{"formula": "Pd5Ge2", "sg": "C2/c", "xc": "anisotropic Eliashberg theory in r2SCAN", "anisotropic Eliashberg Tc (r2SCAN, with any spin-orbit correction) [K]": 0.4}
{"formula": "RuGe", "sg": "Pnma", "case": "spin-orbit: if heavy", "xc": "anisotropic Eliashberg theory in r2SCAN", "anisotropic Eliashberg Tc (r2SCAN, with any spin-orbit correction) [K]": 0.5}
{"formula": "ZrNbB₄", "sg": "P6/mmm", "xc": "anisotropic Eliashberg theory in r2SCAN", "anisotropic Eliashberg Tc (r2SCAN, with any spin-orbit correction) [K]": 0.4}